Calculated properties

Crystal; Space group; Case; Method; Result
Hf2TiInN (hafnium titanium indium nitride); P4/mmm; -; DFT (r2SCAN); "V_zz at the Hf nucleus -31.0 ×10²¹ V/m²; asymmetry parameter η of the Hf EFG tensor 0.00; absolute value of eQV_zz/h at the hafnium nucleus 2524 MHz; frequency of the uppermost Hf NQR line 541 MHz; V_zz at the Ti nucleus -9.17 ×10²¹ V/m²; asymmetry parameter η of the Ti EFG tensor 0.00"
Ba2SrO3 (barium strontium oxide); Immm; conduction-band electrons; HSE06 + SOC; "absolute Seebeck coefficient S(T = 900 K) at doping level N = 1e+18 cm⁻³ -648 μV/K; absolute Seebeck coefficient S(T = 900 K) at doping level N = 1e+19 cm⁻³ -450 μV/K; absolute Seebeck coefficient S(T = 900 K) at doping level N = 1e+20 cm⁻³ -258 μV/K; absolute Seebeck coefficient S(T = 900 K) at doping level N = 1e+21 cm⁻³ -96 μV/K"
Ni4Pd intermetallic; Immm; -; DFT (r2SCAN); "V_zz at the Pd nucleus -1.95 ×10²¹ V/m²; asymmetry parameter η of the Pd EFG tensor 0.87; absolute value of eQV_zz/h at the palladium nucleus 31.1 MHz; frequency of the uppermost Pd NQR line 8.42 MHz"
Nb3B2 (niobium boride); P4/mbm; -; DFT (r2SCAN); "percentage lattice strain Δa/a at 1% volume dilatation 0.32; percent change in lattice parameter c per 1% change in volume 0.36"
Ba2Zn3GaGe4 (barium zinc gallium germanide); P-4m2; -; DFT (r2SCAN); "small-sphere absorption in water over the 400–700 nm range 12 μm²/μm³; small-sphere absorption in water over the 700–1350 nm range 5.6 μm²/μm³"
MgAl10O16; R3m; at 300 K; DFT (r2SCAN); "lattice thermal conductivity κ_L of an individual 100 nm crystallite along the a axis 15 W m-1 K-1; b-axis κ_ph within one 100 nm crystallite 15 W m-1 K-1; lattice thermal conductivity κ_L of an individual 100 nm crystallite along the c axis 9.7 W m-1 K-1"
Tl3CeI7; Cm; -; r2SCAN+rVV10; "first-neighbor distance r(Ce–I) 3.01 Å; first-neighbor distance r(Tl–I) 3.34 Å"
Ta2Co2Rh intermetallic; P4/mbm; -; DFT (r2SCAN); "V_zz at the Ta nucleus 6.71 ×10²¹ V/m²; asymmetry parameter η of the Ta EFG tensor 0.32; absolute value of eQV_zz/h at the tantalum nucleus 514 MHz; frequency of the uppermost Ta NQR line 109 MHz; V_zz at the Co nucleus 7.75 ×10²¹ V/m²; asymmetry parameter η of the Co EFG tensor 0.21"